Calculated properties

Hg2Mg4S3Se3 (P3m1, trigonal) by DFT-PBEsol -> softest optical mode frequency at q = 0 (negative if unstable) 19.05 cm-1
MgZn2MnS4 (I-42m) by DFT-HSE06 -> ε∞ 4.71, index of refraction 2.17, birefringence Δn 0.005, normal-incidence reflectance below the band gap 0.136, electronic dipole polarizability 22.1 Å³ per formula unit